Simulation summary

* L12 VPt3: DFT (PBE) volume of the conventional unit cell 60.28 Å³, number of formula units Z 1
* L12 PdNi3 in Pm-3m: DFT (PBEsol) conventional cell volume (Z = 1) 46.12 Å³
* L12 Au3Cu: PET-MAD-S 1.6 (machine-learned potential) volume of the unit cell 65.03 Å³, number of formula units Z 1
* vanadium zinc carbide (V5ZnC2) in Immm: DFT (PBEsol) unit-cell volume (Z = 2) 177.1 Å³
* BaMg4GeAs2 in P63/mmc: r²SCAN+rVV10 volume of the unit cell 394.9 Å³, number of atoms in the cell 16
* Ge4SSe3 in Pm: rev-vdW-DF2 cell volume V (8 atoms) 183.6 Å³, volume per atom 22.95 Å³
* Mg5S2Se2Te in R3m: RPBE volume of the unit cell (hexagonal axes) 845.7 Å³, number of formula units Z 3
* actinium hydride (Ac2H) in R3m: r²SCAN+rVV10 volume of the conventional unit cell (hexagonal axes) 297.2 Å³, number of formula units Z 3, volume per atom 33.02 Å³
* PtCoO2 in R-3m: DFT (r2SCAN) cell volume (hexagonal axes, Z = 3) 123.3 Å³
* In2NiAu3Sn3 intermetallic in P3m1: r²SCAN+rVV10 volume of the conventional unit cell 200.4 Å³, number of formula units Z 1, volume per atom 22.27 Å³
* gallium aluminum phosphide (GaAlP2) in Cm: GFN1-xTB (tight binding) unit cell volume (16 atoms) 350.5 Å³, volume per atom 21.91 Å³
* LiBi intermetallic in P6_3/mmc: SevenNet-l3i5 (machine-learned potential) unit cell volume (Z = 2) 90.12 Å³
* MnCo2Ge in Fm-3m: PET-OMat-S (machine-learned potential) volume of the unit cell (Z = 4) 188.6 Å³
* Cu2CoSiO4 in I-42m: DFT (PBE) volume of the conventional unit cell (16 atoms) 182.3 Å³
* molybdenum sulfide (Mo5S6) in P-31c: DFT (PBEsol) unit cell volume 328.8 Å³, number of atoms in the cell 22, volume per atom 14.94 Å³
* Sn2TiTe6 in C2/m: vdW-DF2 unit cell volume (18 atoms) 638.5 Å³